1. Cu$_4$Ge [Imma]: r2SCAN width of hyperbolic range 0.00 eV, mean interband ε2 from 800 to 2500 nm 38
2. Am$_2$(C$_2$O$_4$)$_3$·6H$_2$O [P$\bar{1}$]: r²SCAN+rVV10 mean Bader basin volume (Am) 16.7 Å³, mean Bader basin volume (H) 1.8 Å³, mean Bader basin volume (C) 5.0 Å³, mean Bader basin volume (O) 16.1 Å³
3. Ba3FeO4 [R-3c]: r²SCAN+U mean Bader basin volume (Ba) 23.8 Å³, mean Bader basin volume (Fe) 15.3 Å³, mean Bader basin volume (O) 16.0 Å³
4. Ca$_3$Zn [Pm$\bar{3}$m]: HSE06 lowest optical phonon at the zone centre (negative if imaginary) 56.26 cm⁻¹
5. As$_4$Ga$_4$SZn [R3m], at 600 K: r2SCAN frequency below which heat is carried in 100 nm grains (50%) 70 cm-1, frequency below which heat is carried in 100 nm grains (90%) 136 cm-1
6. Ge$_2$Pt$_2$Th [P4/nmm]: r2SCAN density 13.38 g/cm³, energy above competing phases -59 meV/atom, cohesive energy 6.00 eV/atom, states at Fermi level 0.34 per eV per atom
7. O$_{12}$TaTi$_5$ [C2/m]: r²SCAN+U net moment 0.06 μB/atom
8. langasite-type Ga$_5$La$_3$O$_{14}$Sn, point defect Va$_{O}$, site 6g at 0.08 0.23 0.76: HSE06 (remark: further charges may be stable; By its imaginary polar vibration the perfect crystal would distort at 0 K, and these numbers are for the undistorted form) transition level above valence band (+2/0) 3.09 eV, transition level below conduction band (+2/0) 2.09 eV
9. Ru$_2$Sb$_2$Sr [I4/mmm]: r2SCAN unscreened plasma energy of free electrons 3.41 eV, least unscreened plasma energy over polarisations 2.99 eV, lowest plasmon 11.93 eV, sunlight absorbed by an opaque piece 53 %, daylight through a 10 nm film 30 %, width of hyperbolic range 0.00 eV
10. C18H6Mn3O12 [P21/c]: HSE06 theoretical least direct gap 3.11 eV
11. VAsO5 [P1]: DD-r²SCANH with spin-orbit coupling theoretical band gap 5.78 eV
12. NaPaRb$_2$S$_4$ [P2/m]: r²SCAN+rVV10 field gradient Vzz (Na) 0.39 ×10²¹ V/m², field gradient's asymmetry (Na) 0.87, quadrupole coupling size (Na) 0.991 MHz, highest NQR line (Na) 0.555 MHz, field gradient Vzz (Pa) 29.0 ×10²¹ V/m², field gradient's asymmetry (Pa) 0.78
13. N$_3$Nb$_2$V [P$\bar{6}$m2]: r2SCAN shear modulus 205 GPa, Young's modulus 503 GPa
14. S$_3$SeZr$_2$ [C2/m], point defect Cl$_{S}$, site 4i at 0.37 0 0.05, in the growth that favours it most: r²SCAN+rVV10 with HSE06 band edges formation energy with Fermi level in mid gap -0.40 eV
15. LaSe(100) (Fm$\bar{3}$m) on a Mo$_2$GaC(0001) (P6$_3$/mmc) substrate: r²SCAN+rVV10 work of separation 2.25 J/m², shortest distance across 2.65 Å, contact potential -2.52 eV
16. CoCr$_2$NiRh$_2$ [Pm]: PET-OMat-S (machine-learned potential) (remark: without LO-TO splitting) top optical phonon 274 cm-1